| Compound | Space group | Functional | States at Fermi level with spin-orbit coupling [per eV per atom] |
|---|---|---|---|
| Ti-Bi compound Ti8Bi9 | No. 129 | r2SCAN meta-GGA | 0.55 |